DFT results

DFT (r2SCAN) run on Ag1 In1 O7 P2 in P21/c finished: single-crystal elastic constant C44 = 59.8 GPa, single-crystal elastic constant C55 = 27.3 GPa, single-crystal elastic constant C66 = 37.6 GPa, single-crystal elastic constant C15 = -0.7 GPa, single-crystal elastic constant C25 = -9.8 GPa, single-crystal elastic constant C35 = -0.7 GPa
r²SCAN+rVV10 run on Pm-3n V3Si(100) on Cmce Ba5Sb4(100) (remark: this method failed a lab check: work of separation) finished: work of interfacial separation = 1.87 J/m2
r²SCAN + SOC run on Al2 P1 Sb1 in I-42d finished: ratio of electrical conductivity to relaxation time at 900 K without doping = 0.0013 ×10¹⁸ per Ω m s
DFT (r2SCAN) run on Co1 Ir5 in Amm2 finished: density of states at the Fermi level = 0.98 per eV per atom